According to PET-OMAD-S (machine-learned potential), Sc2Pd3Au4 [C2/m] (remark: without LO-TO splitting) has a maximum zone-center phonon frequency (no LO-TO splitting) of 226 cm^-1.

According to r2SCAN+rVV10, HAsO3 [P21/c] has an E(VB) − E(VB−1) of 0.00 eV.

At the r2SCAN level, Ba2MgIr4Ge4 [Cmcm] shows an elastic stiffness C11 of 210 GPa, an elastic stiffness C12 of 68.6 GPa, an elastic stiffness C13 of 102 GPa, an elastic stiffness C22 of 161 GPa, an elastic stiffness C23 of 48.9 GPa and an elastic stiffness C33 of 234 GPa.

According to r2SCAN+rVV10, C6H8ClN3O5 [P-1] has an effective hole mass parallel to a of 4.7 m_e.

At the r2SCAN with HSE06 band edges level, a missing F atom (v_F) in cubic BaF2 shows a transition level ε(+/0) measured from the VBM of 6.89 eV, a transition level ε(+/0) measured down from the CBM of 1.88 eV, a transition level ε(0/-) measured from the VBM of 8.34 eV and a transition level ε(0/-) measured down from the CBM of 0.42 eV.

According to r2SCAN+rVV10, CdCN3H6Br3 [C2/c] has a Cd-site Vzz of -5.78 ×10²¹ V/m², a quadrupole asymmetry parameter for cadmium of 0.98, a C-site Vzz of 2.64 ×10²¹ V/m² and a quadrupole asymmetry parameter for carbon of 0.02.

According to r2SCAN+rVV10, a Mn atom occupying a Ni lattice site (Mn_Ni) in Ni3In [Pm-3m] (dopant: Mn, 16.7%) has a density of states N(E) averaged over approximately EF ± 0.4 eV of 0.557 states/eV per atom, a spin polarization around the Fermi energy of -35.28 %, a total magnetic moment per cell of 5.573 μ_B and a maximum atom-resolved spin moment of 3.915 μ_B.

At the r2SCAN level, Cu2Al2Se3S [C2] shows a static εr of 9.

At the r2SCAN+U level, LiTl2MoF6 [Fm-3m] shows a Li-site Vzz of 0.00 ×10²¹ V/m², a Tl-site Vzz of 0.00 ×10²¹ V/m², a Mo-site Vzz of 0.00 ×10²¹ V/m², a F-site Vzz of 7.27 ×10²¹ V/m² and a quadrupole asymmetry parameter for fluorine of 0.00.

At the r2SCAN with HSE06 band edges level, Tb on In's site in CuInHfS4 [Imma] (in the growth that favours it most) shows a defect formation energy E^f for a mid-gap Fermi level of 0.07 eV.

According to r2SCAN+rVV10, Ba2AuZnN [P21/m] has a 2p-projected electron count per N site in the occupied bands of 4.7 and an occupied N 2p band centre relative to EF of -2.29 eV.

According to HSE06, Sm2O2(CO3) [Cmcm] (remark: 4f levels left out) has a calculated smallest direct band-gap energy Eg,dir of 5.80 eV.